| crystal | symmetry | case | theory | result |
|---|---|---|---|---|
| Ir(111)/Li3P(0001) | - | - | r²SCAN+rVV10 | shortest distance across 2.33 Å; interface dipole 2.71 eV |
| ZrCuZn2 | Cmcm | - | r2SCAN | mean Bader charge (Zr) 1.50 e; mean Bader charge (Cu) -0.77 e; mean Bader charge (Zn) -0.36 e |
| Pm-3m AuZn(111) on P-3m1 Ni2In3(0001) | - | - | r²SCAN+rVV10 | work of separation 2.61 J/m²; shortest distance across 2.61 Å; contact potential 0.23 eV |
| BaSrAuP | F-43m | holes | HSE06+SOC | highest power factor over relaxation time (300 K) 34 ×10¹⁰ W/(m K² s); highest power factor over relaxation time (600 K) 96 ×10¹⁰ W/(m K² s); highest power factor over relaxation time (900 K) 150 ×10¹⁰ W/(m K² s) |
| FePd9Ag2 | P4/mmm | - | r2SCAN | nearest neighbours (Fe–Pd) 2.69 Å; nearest neighbours (Pd–Pd) 2.69 Å; nearest neighbours (Pd–Ag) 2.78 Å |
| C12H8FeN10 | C2/m | - | r²SCAN+SOC | undoped conductivity over relaxation time (best conducting, 900 K) 0.0015 ×10¹⁸ per Ω m s; undoped conductivity over relaxation time (second, 900 K) 0.00026 ×10¹⁸ per Ω m s; undoped conductivity over relaxation time (third, 900 K) 0.00012 ×10¹⁸ per Ω m s |
| VSn | P6/mmm | - | r2SCAN | nearest neighbours (V–Sn) 2.76 Å; nearest neighbours (V–V) 2.76 Å |
| Ti2MoFe5B2 | P4/mbm | - | r2SCAN | interband ε2 (3 eV) 26; interband ε2 (5 eV) 11 |
| Sr3Ni2Ge3 | Cmcm | - | r2SCAN | absorption of a small sphere in water (400 to 700 nm) 24 μm²/μm³; absorption of a small sphere in water (700 to 1350 nm) 9.0 μm²/μm³ |
| La5Zn4Al | P4/mmm | - | r2SCAN | elastic constant (C11) 70.4 GPa; elastic constant (C12) 37.4 GPa; elastic constant (C13) 38.8 GPa; elastic constant (C33) 69.5 GPa; elastic constant (C44) 36.2 GPa; elastic constant (C66) 38.9 GPa |
| WRe4Al | F-43m | - | PBEsol | density of states within about 0.4 eV of the Fermi level 0.808 states/eV per atom |
| MgSiAsP | I212121 | - | a fit to the RPA's screening (on r²SCAN's bands) | inverse range of the screening 1.18 Å⁻¹ |
| Sr2LaRh4Sn3 | P-4m2 | - | r2SCAN | unscreened plasma energy of free electrons 2.37 eV; least unscreened plasma energy over polarisations 0.95 eV; lowest plasmon 12.89 eV; sunlight absorbed by an opaque piece 48 %; daylight through a 10 nm film 27 %; width of hyperbolic range 0.00 eV |
| ScNi2Zn10 | P-1 | v_Zn (q = 0) center (site 5 of 6), 26-atom cell | optB88-vdW | density of states within about 0.4 eV of the Fermi level 0.442 states/eV per atom |
| Ga8PAs3Sb4 | R3m | - | PBEsol | lowest optical phonon at the zone centre (negative if imaginary) 26.31 cm⁻¹; mean lattice thermal conductivity at 300 K 14.09 W/(m K); lattice thermal conductivity across the c axis at 300 K 16.02 W/(m K); lattice thermal conductivity along the c axis at 300 K 10.21 W/(m K); mean lattice thermal conductivity at 300 K with a single isotope of each element 14.32 W/(m K) |
| a-Si20.8Y11.1Al3.9O64.2 | - | - | a learned potential | density 3.233 g/cm³; number density 72.000 atoms/nm³; mean coordination of the cations 4.800 |